{"formula": "orthorhombic PtSi", "sg": "Pnma", "case": "Si 2p core level, reference: silicon, in space group 227", "xc": "r²SCAN", "Fermi-referenced EB [eV]": 100.26, "binding energy shift ΔEB [eV]": 1.47, "ΔBE (initial-state contribution) [eV]": 1.88, "final-state contribution to the core-level shift [eV]": -0.41}
{"formula": "Cu3LaSe3", "sg": "R-3", "xc": "r²SCAN", "ratio of bulk modulus to shear modulus": 3.51, "longitudinal wave speed cL [km s⁻¹]": 3.74, "transverse sound velocity [km s⁻¹]": 1.70, "vm [km s⁻¹]": 1.91, "Debye temperature TD [K]": 206, "theoretical minimum κL [W/(m·K)]": 0.52}
{"formula": "Sn8IrSr2", "sg": "P4/mmm", "xc": "r²SCAN", "spectral width of the indefinite-permittivity range [eV]": 0.00, "average interband dielectric loss factor ε″ over the 800–2500 nm band": 71}
{"formula": "Zr8CoPd6Au2Pb8", "sg": "P-42m", "case": "(102) surface", "xc": "GGA-PBEsol", "surface energy γ [J m⁻²]": 1.39}
{"formula": "NbSeSH", "sg": "P3m1", "case": "periodic 3/3 multilayer", "xc": "HSE06+D3(BJ)", "bulk modulus B [GPa]": 72}
{"formula": "ordered Cd0.75Hg0.25S", "sg": "R3m", "case": "+3% (11-20) biaxial strain, out-of-plane dimension fixed", "xc": "r²SCAN", "absorption edge at α = 10 μm⁻¹ [eV]": 2.447, "reflectance R at λ = 589 nm [%]": 20.41, "n(589 nm)": 2.603, "Im(ñ) at 589 nm": 0.316, "n(193 nm)": 2.034, "Im(ñ) at 193 nm": 1.585}
{"formula": "CPONCl2", "sg": "P2_1/c", "xc": "r2SCAN+rVV10", "hole effective mass at 10 degrees from the crystallographic c direction [m_0]": 1.7, "hole eff. mass (b direction) [m_0]": 2.1, "mh at 10° to the (100) plane normal [m_0]": 8.5}
{"formula": "CTe2", "sg": "P4_2/mnm", "xc": "v2-sregTM", "calculated E_gap [eV]": 0.80}